Calculated properties

SCAN+rVV10 gives AgScTe2 (P-3m1) a unit cell volume (Z = 1) of 103.4 Å³. r2SCAN predicts that BaInAlGe2 (P3m1) has a unit cell volume (Z = 1) of 133.9 Å³. r²SCAN+rVV10 gives SrMn4As2Te2 (I4/mmm) a unit cell volume (18 atoms) of 439.0 Å³. LDA gives Br3ClIn2Pd (Amm2) a unit cell volume of 405.1 Å³ and a number of formula units Z of 2. PBEsol gives ordered In0.2Ga0.8As (R3m) a unit cell volume (hexagonal axes, 30 atoms) of 730.7 Å³. GFN1-xTB (tight binding) gives ordered AlSb0.25As0.75 (Amm2) a unit cell volume (16 atoms) of 361.5 Å³. B3LYP predicts that In3Pd2 (P-3m1) has a unit cell volume of 107.0 Å³ and a number of formula units Z of 1. optB88-vdW gives TiTa3SSe7 (Pm) a unit cell volume (12 atoms) of 268.7 Å³. r²SCAN+rVV10 gives MoS (Pnma) a unit cell volume (8 atoms) of 115.7 Å³. PET-MAD-S 1.6 (machine-learned potential) predicts that Mg2Pb (P-3m1) has a unit cell volume (3 atoms) of 75.14 Å³ and a volume per atom of 25.05 Å³. PBE predicts that KS2Zr (P6_3/mmc) has a unit cell volume of 180.3 Å³, a number of atoms in the cell of 8 and a volume per atom of 22.54 Å³. GFN1-xTB (tight binding) gives Pb4Se4TeZn (P3m1) a unit cell volume (10 atoms) of 270.5 Å³ and a volume per atom of 27.05 Å³. r2SCAN predicts that Cu8Li15Sn6 (R-3m) has a unit cell volume (hexagonal axes) of 1336 Å³ and a number of atoms in the cell of 87. PET-OMAD-S (machine-learned potential) gives HgPb4Se4Te (I4mm) a unit cell volume of 569.2 Å³ and a number of atoms in the cell of 20. PBE+D3(BJ) predicts that BiSbTe3 (P21/m) has a unit cell volume of 326.5 Å³, a number of formula units Z of 2 and a volume per atom of 32.65 Å³. MACE-MPA-0 (machine-learned potential) gives AgO2Rb5Te (P4/mmm) a unit cell volume (Z = 1) of 313.3 Å³. r2SCAN gives NbRu2 (P6_3/mmc) a unit cell volume (6 atoms) of 89.61 Å³ and a volume per atom of 14.94 Å³. r2SCAN gives Pt4ScSr3 (P4/mmm) a unit cell volume (Z = 1) of 181.2 Å³ and a volume per atom of 22.64 Å³. LDA predicts that AsGeMgP (R3m) has a unit cell volume (hexagonal axes) of 279.2 Å³ and a number of formula units Z of 3. r2SCAN gives Ge4SiSn (I-4m2) a unit cell volume of 290.0 Å³ and a number of formula units Z of 2. PBE gives Li2MgSb (Fm-3m) a unit cell volume (Z = 4) of 313.1 Å³. SevenNet-0 (machine-learned potential) gives FeMn2Ni6 (C2/m) a unit cell volume (Z = 2) of 204.1 Å³. MACE-MPA-0 (machine-learned potential) predicts that Br4KNaTl2 (P2/m) has a unit cell volume of 286.8 Å³, a number of formula units Z of 1 and a volume per atom of 35.85 Å³. MACE-MPA-0 (machine-learned potential) predicts that In3Ga2AlP2As4 (P1) has a unit cell volume of 306.0 Å³ and a number of atoms in the cell of 12. HSE06 predicts that CuMg3Sr6Zn2 (Cmmm) has a unit cell volume (Z = 2) of 800.0 Å³ and a volume per atom of 33.33 Å³. PBEsol gives Sc2CoGa (P4/mmm) a unit cell volume of 65.96 Å³ and a number of formula units Z of 1. HISS gives AlScSe2Te (Imm2) a unit cell volume (10 atoms) of 254.3 Å³. BEEF-vdW predicts that NNbRu (P4/nmm) has a unit cell volume of 73.24 Å³ and a number of formula units Z of 2. r²SCAN+rVV10 predicts that Dy5F7S4 (I4/mmm) has a unit cell volume of 462.1 Å³, a number of formula units Z of 2 and a volume per atom of 14.44 Å³. r2SCAN predicts that AlCu2Ir3 (P4mm) has a unit cell volume (6 atoms) of 79.53 Å³. r²SCAN+rVV10 predicts that Cu2Rb2S4Zr (C2/m) has a unit cell volume (18 atoms) of 387.5 Å³ and a volume per atom of 21.53 Å³. LDA gives L21 Co2FeIn a unit cell volume of 196.6 Å³ and a number of atoms in the cell of 16.